NiUAs in P6_3/mmc | DFT-r2SCAN | net magnetization: 0.00 Bohr magnetons per atom
La2Ba3Ge3 in P6_3/mcm | DFT-PBE | formation energy: -0.53 eV per atom
TlBiS2 in R-3m, at 2 GPa | DFT-PBEsol | elastic constant C44: 39.85 GPa | ν_VRH: 0.296 | longitudinal sound speed in the polycrystalline material: 3.425 km/s | isotropic aggregate V_S: 1.844 km/s | elastic Debye temperature θ_D: 209.2 K
CdLiPS4 in I-4, wavelength: 1064 | crystal optics for second-harmonic generation (r²SCAN+rVV10's bands, shifted to HSE06's gap) | 1064 nm birefringence: 0.003